| Crystal | Symmetry | Theory | Remark | Result |
|---|---|---|---|---|
| Zr3NbC4 | No. 221 | PW91 | - | unit cell volume 99.90 Å³; number of formula units Z 1 |
| Sc3InN4 | No. 11 | PET-OMat-S (machine-learned potential) | - | cell volume 190.3 Å³; number of formula units Z 2 |
| perovskite lanthanum lutetium oxide | - | MACE-MPA-0 (machine-learned potential) | - | cell volume 292.5 Å³; number of atoms in the cell 20; volume per atom 14.63 Å³ |
| PtSiSb2 | No. 14 | r2SCAN+rVV10 | - | unit cell volume (32 atoms) 736.3 Å³; volume per atom 23.01 Å³ |
| Ru2IrCuAl2 | P4/mmm | SevenNet-0 (machine-learned potential) | - | unit-cell volume 81.95 Å³; number of atoms in the cell 6 |
| NbCoAs | No. 62 | r2SCAN meta-GGA | - | unit-cell volume 167.2 Å³; number of formula units Z 4 |
| zinc telluride (ZnTe) | No. 180 | DFT (PBEsol) | - | conventional cell volume (Z = 3) 150.9 Å³; volume per atom 25.15 Å³ |
| BaPbCdO2Cl2 | Cm | SCAN+rVV10 | - | volume of the unit cell 315.1 Å³; number of atoms in the cell 14 |
| Ag5PdSn2 | No. 25 | DFT-LDA | - | cell volume V 138.4 Å³; number of formula units Z 1; volume per atom 17.30 Å³ |
| moganite (silica) | - | DFT (PBEsol) | - | unit cell volume 469.1 Å³; number of atoms in the cell 36; volume per atom 13.03 Å³ |
| Pd2InAl2 | C2/m | r2SCAN+rVV10 | - | cell volume 172.8 Å³; number of formula units Z 2 |
| MnNi5Al | No. 123 | r2SCAN meta-GGA | not the ground state; doubtful | volume of the unit cell 84.43 Å³; number of formula units Z 1 |
| Ga2BNP2 | No. 8 | DFT (PBEsol) | - | unit cell volume 168.4 Å³; number of atoms in the cell 12 |
| SnReS2Se2 | No. 156 | rev-vdW-DF2 | - | conventional cell volume 129.0 Å³; number of formula units Z 1; volume per atom 21.51 Å³ |
| CdHgTe2 | No. 160 | DFT (PBEsol) | - | cell volume V (hexagonal axes) 410.3 Å³; number of formula units Z 3; volume per atom 34.19 Å³ |
| TaMoN | No. 129 | optB86b-vdW | - | conventional cell volume (Z = 2) 74.08 Å³ |
| zinc oxide (ZnO) | - | r2SCAN+SOC | - | cell volume V 47.23 Å³; number of formula units Z 2 |
| antifluorite sodium sulfide | No. 225 | PET-OMat (a learned potential that was trained on PBE), at its own relaxed structure and not DFT's | - | conventional cell volume 283.1 Å³; number of atoms in the cell 12 |
| SrAgO2 | No. 123 | PET-OMAD-S (machine-learned potential) | - | conventional cell volume (Z = 1) 58.02 Å³; volume per atom 14.50 Å³ |
| Cd2Mg3Te5 | I-4m2 | PET-OMat-S (machine-learned potential) | - | unit cell volume (20 atoms) 704.9 Å³ |
| CaMg8Hg3S12 | P1 | r2SCANh | - | unit cell volume (Z = 1) 574.3 Å³; volume per atom 23.93 Å³ |
| Sc5Co4Pb | No. 123 | PET-OMat-S (machine-learned potential) | - | unit-cell volume 171.6 Å³; number of atoms in the cell 10 |
| VRh | No. 123 | r2SCAN meta-GGA | - | unit-cell volume 26.79 Å³; number of atoms in the cell 2 |
| IrSF | P3m1 | rVV10 | - | unit cell volume (Z = 1) 47.52 Å³ |